First-principles data

Sr₄N₂HBr (R-3m, no. 166), 300 K by r²SCAN -> median vg (heat carriers, highest-κ direction) 1.7 km/s, median relaxation time τ of the heat carriers in the direction of maximum thermal conductivity 6.8 ps
V₃As₂O₉ (P4bm, no. 100), 600 K by r2SCAN+U+rVV10 -> κ-weighted median phonon group velocity for transport along the least conductive direction 1.8 km/s, median τ of heat-carrying phonons along the direction of lowest κ 2.6 ps
monoclinic V₂CoO₆, 300 K by r2SCAN+U -> median vg (heat carriers, highest-κ direction) 3.1 km/s, median relaxation time τ of the heat carriers in the direction of maximum thermal conductivity 1.5 ps
LaAsP₄ (P2₁/m, no. 11), 600 K by r²SCAN -> median vg (heat carriers, highest-κ direction) 1.9 km/s, median relaxation time τ of the heat carriers in the direction of maximum thermal conductivity 6.5 ps
MgV2O6 (C2/m), at 300 K by r²SCAN -> median vg (heat carriers, highest-κ direction) 2.7 km/s, median relaxation time τ of the heat carriers in the direction of maximum thermal conductivity 0.85 ps
Mo₂Hg₂O₇ (P-1, no. 2), 300 K by r²SCAN -> median vg (heat carriers, highest-κ direction) 1.8 km/s, median relaxation time τ of the heat carriers in the direction of maximum thermal conductivity 7.1 ps
NiSiO3 (C2/c), at 300 K by r2SCAN+U -> median vg (heat carriers, highest-κ direction) 3.0 km/s, median relaxation time τ of the heat carriers in the direction of maximum thermal conductivity 3.8 ps
Mn₂Sr₂OSe₂F₂ (I4/mmm, no. 139), 300 K by r²SCAN -> median vg (heat carriers, highest-κ direction) 1.7 km/s, median relaxation time τ of the heat carriers in the direction of maximum thermal conductivity 1.9 ps
MnTlAs₃S₆ (P31c, no. 159), 300 K by r²SCAN -> median vg (heat carriers, highest-κ direction) 1.5 km/s, median relaxation time τ of the heat carriers in the direction of maximum thermal conductivity 2.9 ps
RbGeIO6 (P312), at 300 K by r²SCAN -> median vg (heat carriers, highest-κ direction) 2.3 km/s, median relaxation time τ of the heat carriers in the direction of maximum thermal conductivity 6.2 ps
CaIrO3-type MgGeO₃, 300 K by r²SCAN -> median vg (heat carriers, highest-κ direction) 4.3 km/s, median relaxation time τ of the heat carriers in the direction of maximum thermal conductivity 0.92 ps
CaSc2O4 (Pnma), at 600 K by r²SCAN -> median vg (heat carriers, highest-κ direction) 3.2 km/s, median relaxation time τ of the heat carriers in the direction of maximum thermal conductivity 1.0 ps